Calculated properties

| Formula | Symmetry | Theory | Remark | Result |
|---|---|---|---|---|
| Sn6SSeTe4 | Cm, No. 8 | r2SCAN meta-GGA | doubtful: it relaxed to a cell whose proportions differ from the given one's by over 8% | unit cell volume (Z = 2) 907.7 Å³ |
| UAu2B2C | I4/mmm, No. 139 | DFT (PBEsol) | - | unit cell volume (Z = 2) 159.3 Å³ |
| TiIr2 | I41/amd | r2SCAN meta-GGA | - | unit cell volume (Z = 8) 350.0 Å³ |
| Ba2SeH2 | I4/mmm, No. 139 | optB88-vdW | - | cell volume V (10 atoms) 249.0 Å³ |
| ScTaO4 | C2/c, No. 15 | PET-OMat-S (machine-learned potential) | - | cell volume 272.4 Å³; number of atoms in the cell 24 |
| Sr6GaRu2O12 | C2/m, No. 12 | r2SCAN meta-GGA | - | unit cell volume (Z = 2) 574.6 Å³ |
| CaBi3Ru4O14 | C2, No. 5 | r2SCAN meta-GGA | - | volume of the conventional unit cell 544.3 Å³; number of formula units Z 2 |
| TaRh2Al | P4/mmm | HSE06 hybrid DFT | - | conventional cell volume (4 atoms) 57.06 Å³; volume per atom 14.27 Å³ |
| CsRb2InBr4 | P2/m | r2SCAN meta-GGA | - | conventional cell volume (Z = 1) 336.8 Å³ |
| In3Ga4P6As | R3m | DFT (PBEsol) | - | unit cell volume (hexagonal axes) 953.5 Å³; number of formula units Z 3; volume per atom 22.70 Å³ |
| Ta3ZrC4 | P-6m2, No. 187 | rVV10 | - | cell volume V (Z = 1) 95.01 Å³ |
| Pb3Sn2SeTe4 | R-3m, No. 166 | optB88-vdW | - | unit cell volume (hexagonal axes) 993.8 Å³; number of atoms in the cell 30 |
| K3AgSe2O8 | P-3m1, No. 164 | DFT (PBE) | - | cell volume 241.5 Å³; number of atoms in the cell 14 |
| Ti3MoGe4Sb4 | C2/m, No. 12 | r2SCAN meta-GGA | - | volume of the unit cell (Z = 4) 889.9 Å³ |
| Na2Se2 | P63/mmc | r2SCAN+rVV10 | - | unit cell volume 196.6 Å³; number of formula units Z 2 |
| Sc2Zr3S9 | R-3m, No. 166 | r2SCAN+rVV10 | - | cell volume V (hexagonal axes) 1877 Å³; number of formula units Z 6 |
| Ba2ZrSnO6 | Fm-3m | r2SCAN meta-GGA | - | unit-cell volume 578.4 Å³; number of atoms in the cell 40 |
| FeIrMnGa | F-43m, No. 216 | MACE-MPA-0 (machine-learned potential) | - | cell volume V 217.1 Å³; number of atoms in the cell 16 |
| BeCdSn2P4 | I-4, No. 82 | r2SCAN+D3(BJ) | - | unit cell volume (Z = 2) 355.1 Å³; volume per atom 22.19 Å³ |
| C26H32Cd2N6O12 | P-1, No. 2 | r2SCAN+rVV10 | - | conventional cell volume 710.6 Å³; number of atoms in the cell 78; volume per atom 9.110 Å³ |
| Ru2CoAl3 | P4/mmm | PET-OMat-S (machine-learned potential) | - | volume of the unit cell 77.86 Å³; number of atoms in the cell 6 |
| MgZnSe2 | I-42d | r2SCAN meta-GGA | - | unit-cell volume 391.8 Å³; number of formula units Z 4 |
| AlB5N6 | P-62m | DFT-LDA | - | unit cell volume (Z = 1) 111.3 Å³; volume per atom 9.274 Å³ |
| CaFeSi2O6 | C2/c, No. 15 | LAK | - | cell volume (40 atoms) 454.8 Å³ |
| CsRbIn2BrCl5 | Imm2, No. 44 | MACE-MPA-0 (machine-learned potential) | - | unit cell volume 719.4 Å³; number of formula units Z 2; volume per atom 35.97 Å³ |
| HgZnSe2 | I-42d, No. 122 | r2SCAN meta-GGA | - | unit-cell volume 413.4 Å³; number of formula units Z 4 |
| Sc2SiO5 | Cmc21 | DFT (PBEsol) | - | unit cell volume 364.0 Å³; number of atoms in the cell 32 |
| Ti2PtRhCu2Al2 | P-4m2, No. 115 | r2SCAN meta-GGA | - | unit-cell volume (8 atoms) 112.4 Å³ |
| YSbSe4 | P21/c, No. 14 | r2SCAN+rVV10 | - | conventional cell volume (Z = 4) 577.4 Å³ |
| Bi3Sb | R3m, No. 160 | r2SCAN+rVV10 | - | volume of the conventional unit cell (hexagonal axes, 12 atoms) 411.8 Å³; volume per atom 34.32 Å³ |
| In27Bi25O | P1, No. 1 | r2SCAN+rVV10 | - | unit-cell volume 1596 Å³; number of atoms in the cell 53 |
| LaPrCr2O6 | Pmc21 | PBE+U | - | conventional cell volume 244.0 Å³; number of formula units Z 2; volume per atom 12.20 Å³ |